Calculated properties

- Pd4Na7As in P3m1, no. 156: r2SCAN hyperbolic bandwidth 0.00 eV, C*_ab 3, lightness L* 80, CIE a* 0.00, CIELAB b* 3, minimum plasma energy over polarizations 1.96 eV